Simulation summary

compound & space group & case & functional & remark & result \\
\hline
Ru2Co3 & C2/m & (100) surface, 7.2 Å film & PBEsol+DMFT & - & γ 58.65 mJ/(mol K²) \\
B4 Ti1 Y1 & P6/mmm & - & r²SCAN+DMFT at 600 K with a fixed double counting & - & magnetic-ion PDOS normalized to the total DOS at the poorer DMFT gap edge (0 when the gap is absent or determined by a wide band) 0.00 %; electronic heat capacity coefficient by DMFT 3.72 mJ/(mol K²) \\
Ag1 Ga5 Zn4 & C2/m & - & r2SCAN & - & E$_{hull}$ 118 meV atom⁻¹; cohesion energy 2.19 eV/atom; DOS at E$_{F}$ 0.32 per eV per atom; band value of the electronic specific heat coefficient 7.6 mJ/(mol K²); D$_{calc}$ 6.99 g/cm^3 \\
L10 VRh & - & - & PBEsol+DMFT & - & γ 7.136 mJ/(mol K²) \\
Zn2MoO5 & P212121 & - & PET-MAD, harmonic, at constant volume, on a structure that the potential relaxed and DFT didn't & - & harmonic vibrational heat capacity at T = 298 K using a machine-learning force field (MLFF) 152.8 J/(mol K) \\
melt-quenched amorphous Te-Ge-Sb (34 at.% Ge and 19 at.% Sb, balance Te) & - & - & r²SCAN+rVV10 & a learned potential made the glass & vibrational entropy at 300 K 5.59 k_B per atom; ZPE 20.2 meV atom⁻¹ \\
Ba1 Co1 Sn3 & I4mm & - & r2SCAN & - & E$_{hull}$ 85 meV atom⁻¹; cohesion energy 3.64 eV/atom; DOS at E$_{F}$ 0.43 per eV per atom; band value of the electronic specific heat coefficient 5.00 mJ/(mol K²); D$_{calc}$ 7.21 g/cm^3; formation energy E$_{f}$ calculated with spin–orbit coupling (SOC) -0.334 eV/atom \\
Co1 Sc1 Zr1 & Cm & - & r2SCAN & - & E$_{hull}$ 120 meV atom⁻¹; cohesion energy 4.93 eV/atom; DOS at E$_{F}$ 0.86 per eV per atom; band value of the electronic specific heat coefficient 6.09 mJ/(mol K²); D$_{calc}$ 5.64 g/cm^3 \\
Rh2 Zn1 & I4/mmm & - & PBEsol+DMFT & - & γ 10.635 mJ/(mol K²) \\
Ba2SrSi6 & R-3 & - & PBEsol & - & mean linear thermal expansivity at 300 K 10.91 ppm/K; Grüneisen constant γ at 300 K 1.159; C$_{p}$ at 300 K 207.99 J/(mol K); entropy at 298.15 K 275.76 J/(mol K) \\
Cr3CoNiGeC & F-43m & double counting: fixed, bands: r2scan, kelvin: 600 & r²SCAN+DMFT at 600 K with a fixed double counting & - & magnetic-ion PDOS normalized to the total DOS at the poorer DMFT gap edge (0 when the gap is absent or determined by a wide band) 0.00 %; electronic heat capacity coefficient by DMFT 39.9 mJ/(mol K²) \\
Pd7 Zr1 & I4/mmm & - & r2SCAN & - & E$_{hull}$ 12 meV atom⁻¹; cohesion energy 4.77 eV/atom; DOS at E$_{F}$ 0.70 per eV per atom; band value of the electronic specific heat coefficient 13.12 mJ/(mol K²); D$_{calc}$ 11.2 g/cm^3 \\
Ca1 Hg1 O2 & R$\bar{3}$m & - & r²SCAN, quasi-harmonic to first order, at constant pressure, with the electrons' part, if any & - & C$_{P}$ (r²SCAN, T = 300 K) 84.0 J/(mol K) \\
Co3 Mn1 Pd1 & Imm2 & - & PBEsol+DMFT & - & γ 67.00 mJ/(mol K²) \\
TiGa6 & P63/mmc & - & r²SCAN+DMFT at 600 K with a fixed double counting & - & magnetic-ion PDOS normalized to the total DOS at the poorer DMFT gap edge (0 when the gap is absent or determined by a wide band) 0.00 %; electronic heat capacity coefficient by DMFT 8.19 mJ/(mol K²) \\
Ca1 Mg6 Zr1 & P4/mmm & - & r2SCAN & - & E$_{hull}$ 66 meV atom⁻¹; cohesion energy 2.24 eV/atom; DOS at E$_{F}$ 0.47 per eV per atom; band value of the electronic specific heat coefficient 8.80 mJ/(mol K²); D$_{calc}$ 2.37 g/cm^3 \\